compound; space group; case; theory; remark; result
barium thioaluminate; Cccm; -; r2SCAN+rVV10 and r2SCAN; -; "Fröhlich polaron constant α of conduction electrons 1.94; binding energy of the electron polaron 66 meV; polaron effective mass m*p (electron) 1.0 m0; hole Fröhlich coupling constant 2.76; stabilisation energy of the hole polaron 95 meV"
KPd2O3; R-3m; electron transport; HSE06+SOC; -; "Seebeck coefficient α for a doping density of 1e+18/cm³ at 300 K -741 μV/K; Seebeck coefficient α for a doping density of 1e+19/cm³ at 300 K -542 μV/K; Seebeck coefficient α for a doping density of 1e+20/cm³ at 300 K -344 μV/K; Seebeck coefficient α for a doping density of 1e+21/cm³ at 300 K -148 μV/K"
LaY2Co9; R-3m; -; DFT (r2SCAN); -; "lanthanum electric field gradient (Vzz) 14.5 ×10²¹ V/m²; asymmetry parameter of the electric field gradient at La 0.00; modulus of the lanthanum nuclear quadrupole coupling e²Qq/h 72.4 MHz; highest La NQR frequency 15.5 MHz; yttrium electric field gradient (Vzz) 1.46 ×10²¹ V/m²; asymmetry parameter of the electric field gradient at Y 0.00"
YZr3C2S2; P3m1; nitrogen replacing carbon (next to 6 Zr), 1 in 8; DFT (r2SCAN); -; substitution energy -1.30 eV
Sr6Zn2Al; Immm; -; DFT (r2SCAN); -; d ln μ/d ln V of the magnetic moment μ 0.12
GaSb3(PO4)6; R3; at 600 K; DFT (r2SCAN); -; "lattice thermal conductivity along the a axis within a single 100 nm grain 1.3 W/(m·K); intragranular κ_lat along the b axis (grain size 100 nm) 1.3 W/(m·K); grain-interior phonon thermal conductivity parallel to c at 100 nm grain size 1.3 W/(m·K)"
TbH2Br; R-3m; -; hybrid DFT (HSE06); 4f levels left out; calculated smallest direct band-gap energy Eg,dir 2.69 eV
La2Rh4Sb3Te; P-4m2; -; DFT (r2SCAN); -; bulk resistivity times mean free path along the axis where the product is largest 50.7 ×10⁻¹⁶ Ω m²
Al4Cr2O9; P-3c1; -; r2SCAN+U; -; "u_rms of Al along c at 298 K 0.055 Å; √⟨u_⊥c²⟩ of Al at 298 K 0.054 Å; u_rms of Cr along c at 298 K 0.050 Å; √⟨u_⊥c²⟩ of Cr at 298 K 0.048 Å; u_rms of O along c at 298 K 0.060 Å; √⟨u_⊥c²⟩ of O at 298 K 0.057 Å"
ordered ZnAl0.5Ga1.5O4; R-3m; -; r2SCAN+D4; -; volume 10.0 Å³/atom
FrAuGa; Cmce; -; DFT (r2SCAN); -; "Im ε_inter at ħω = 3 eV 4.5; Im ε_inter at ħω = 5 eV 3.9"
La2Hf2O5S2; I4/mmm; mobile holes (h⁺); r2SCAN+SOC; -; "Seebeck coefficient α for a doping density of 1e+18/cm³ at 900 K 708 μV/K; Seebeck coefficient α for a doping density of 1e+19/cm³ at 900 K 511 μV/K; Seebeck coefficient α for a doping density of 1e+20/cm³ at 900 K 319 μV/K; Seebeck coefficient α for a doping density of 1e+21/cm³ at 900 K 163 μV/K"